crystal & space group & system & method & cell volume per atom [A^3/atom] \\
\hline
Zn$_2$PdNb & P4/mmm & - & r2SCAN meta-GGA & 14.9 \\
PdThY$_2$ & Pnma & - & r2SCAN meta-GGA & 28.7 \\
Sr2IrPtGe6 & Amm2 & - & r2SCAN meta-GGA & 20.4 \\
Zn$_3$Pt$_2$Sr & Cmcm & - & DFT (PBEsol) & 18.6 \\
PdLaSr & Cmcm & - & r2SCAN+rVV10 & 34.5 \\
MoV$_3$Ti$_2$ & R-3m & - & DFT (PBEsol) & 14.9 \\
ZnSiN2 & R-3m & - & HSE06 hybrid DFT & 8.5 \\
NiBSb2 & C2/m & no spin & r2SCAN+rVV10 & 18.1 \\